Computed values

compound  symmetry  method  hyperbolic bandwidth [eV]  absorptive part ε2 of the interband dielectric function averaged from 800 to 2500 nm
TiTaNb2  P4/mmm, No. 123  DFT (r2SCAN)  0.00  46
Sr2Ag3In4Ga  P-4m2, No. 115  DFT (r2SCAN)  0.00  35
La3Ir2Zn9  Immm, No. 71  DFT (r2SCAN)  0.00  46
Ca3AgAu2  P4/mmm, No. 123  DFT (r2SCAN)  0.00  4.2
Y2Al  I4/mmm, No. 139  DFT (r2SCAN)  0.00  37
LaAg6Si2  P4/mmm, No. 123  DFT (r2SCAN)  0.00  32
CeCoGe  P4/nmm  DFT (r2SCAN)  0.00  28
YHfAu6  Pmm2, No. 25  DFT (r2SCAN)  0.00  39
CaLa2MgCo  P4/mmm  DFT (r2SCAN)  0.00  36
NiCu3Zn4  P4/mmm, No. 123  DFT (r2SCAN)  0.00  19
CoNi3  I4/mmm, No. 139  DFT (r2SCAN)  0.00  38
YAu4Zn  C2/m, No. 12  DFT (r2SCAN)  0.00  49